DFT results

crystal & symmetry & theory & result \\
\hline
tetragonal Au1 In3 Zr4 & P4/mmm & optPBE-vdW & formation energy -0.36 eV per atom \\
monoclinic Al1 Cu1 Fe1 O4 & P2_1 & r2SCAN+U & u_rms(Al) along a at 298 K 0.063 Å; square root of the b-axis mean-square displacement of Al at 298 K 0.071 Å; rms displacement of Al along c at 298 K 0.066 Å; u_rms(O) along a at 298 K 0.073 Å; square root of the b-axis mean-square displacement of O at 298 K 0.086 Å; rms displacement of O along c at 298 K 0.078 Å \\
monoclinic Ca2 Ni1 O6 Pt1 & C2/m & DFT (r2SCAN) & net spin moment 0.00 Bohr magnetons per atom \\
rhombohedral Br2 S1 Sr2 & R-3m & vdW-DF-cx & harmonic mean of the directional hole effective masses 0.862 mₑ; shear modulus (VRH average) 11.13 GPa; VRH-averaged elastic modulus E 27.83 GPa; elastic stiffness coefficient c11 49.41 GPa; elastic stiffness coefficient c12 12.28 GPa \\